- NaMgBi in Cmc21: r2SCAN unit cell volume (36 atoms) 1004 Å³
- Ti2CGe MAX phase in P63/mmc: PBE unit cell volume 107.8 Å³, number of atoms in the cell 8
- C15 LaNi2 in Fd-3m: BLYP unit cell volume 429.3 Å³, number of formula units Z 8, volume per atom 17.89 Å³
- SrNi3O4 in Pm-3n: PBE unit cell volume (16 atoms) 174.6 Å³
- BaLaCd2Zn2 in P-3m1: r2SCAN+SOC unit cell volume 168.4 Å³, number of formula units Z 1
- MgCo4Sn6 in I-42m: r2SCAN unit cell volume (22 atoms) 404.9 Å³
- Tl3ZnCl5 in I4/mcm: HSEsol unit cell volume 986.4 Å³, number of formula units Z 4
- Nb2Se5 in I4/mmm: AM05 unit cell volume (Z = 2) 549.5 Å³
- Fe2RuPdP4 in P21/m: r2SCAN+rVV10 unit cell volume (Z = 4) 410.9 Å³
- BiInNbTe5 in P1: r2SCAN+rVV10 unit cell volume (64 atoms) 2120 Å³
- Tl2SrGeO4 in Pmn21: r2SCAN+rVV10 unit cell volume 317.6 Å³, number of formula units Z 2
- Cu4In3Sn3Sb2 in R3m: r2SCAN unit cell volume (hexagonal axes) 789.5 Å³, number of atoms in the cell 36
- CoAgSn6 in R-3: r2SCAN unit cell volume (hexagonal axes) 582.6 Å³, number of formula units Z 3
- HgMg3TeSe3 in Amm2: r2SCAN unit cell volume 458.5 Å³, number of formula units Z 2
- YInB2N4 in Cm: PBEsol unit cell volume 196.8 Å³, number of atoms in the cell 16
- TaMo in Pm-3m: PET-OMAD-S (machine-learned potential) unit cell volume (2 atoms) 32.62 Å³
- hcp Rb in P63/mmc: r2SCAN unit cell volume (2 atoms) 190.4 Å³
- NaGaSTe in Cc: MACE-MPA-0+D3(BJ) (machine-learned potential) (remark: doubtful: it relaxed to a cell whose proportions differ from the given one's by over 8%) unit cell volume (Z = 4) 420.8 Å³
- CdZn3O4 in P3m1: r2SCAN unit cell volume 102.5 Å³, number of formula units Z 1, volume per atom 12.81 Å³
- Ca2HfTiO6 in R-3: r2SCAN unit cell volume (hexagonal axes, 60 atoms) 769.2 Å³
- CaZn2As2 in P4/nmm: vdW-DF3-opt2 unit cell volume 203.5 Å³, number of formula units Z 2
- SnHfSe4 in Cmmm: MACE-MPA-0 (machine-learned potential) unit cell volume (Z = 2) 324.9 Å³
- Hf2AuAl2 in C2/m: r2SCAN unit cell volume (Z = 4) 371.8 Å³
- CdZn2O3 in P3m1: LDA unit cell volume 76.23 Å³, number of atoms in the cell 6
- germanium in Ia-3: SevenNet-0 (machine-learned potential) unit cell volume 349.9 Å³, number of atoms in the cell 16
- zinc telluride in F-43m: vdW-DF-cx unit cell volume (8 atoms) 226.5 Å³
- SrMgCu2Zn2 in P-3m1: SevenNet-0 (machine-learned potential) unit cell volume 120.3 Å³, number of formula units Z 1, volume per atom 20.05 Å³
- Eu5Mn2Si6 in R-3m: PBE+U unit cell volume (hexagonal axes, 39 atoms) 984.8 Å³
- VNi in P4/mmm: r2SCAN unit cell volume (Z = 1) 23.28 Å³
- Zr2Zn2Al in Cmmm: r2SCAN unit cell volume 178.1 Å³, number of atoms in the cell 10
- In6NP4As in R3: HSE06 unit cell volume (hexagonal axes, Z = 3) 863.5 Å³, volume per atom 23.99 Å³
- TaNiCo in P63/mmc: PBEsol unit cell volume (6 atoms) 75.39 Å³, volume per atom 12.56 Å³